DFT results

Crystal; Symmetry; Case; Functional; Result
CaAgCl₆; No. 166; -; SevenNet-0 (machine-learned potential); min. optical phonon freq. at Γ (imag. as negative) -57.54 cm^-1
Pb₂Hf₂ZrO₈; No. 12; at 5 GPa; r2SCAN meta-GGA; calculated energy band gap 3.71 eV
Ca2BiSbO6; R-3; -; r²SCAN shifted to the HSE06 gap; "threshold energy for direct absorption of 1 per micrometer 4.23 eV; calculated energy difference ΔE (absorption onset minus band gap) 0.47 eV; threshold energy for direct absorption of 10 per micrometer 4.27 eV; coefficient of direct absorption for 589 nm light 0.00 per μm; photovoltaic efficiency limit of a 0.5 μm film from direct optical transitions 0.0 %"
CaTi₂O(PO₄)₂; No. 62; -; r²SCAN+U; "E_hull 0.0 meV per atom; ρ 3.28 g/cm^3"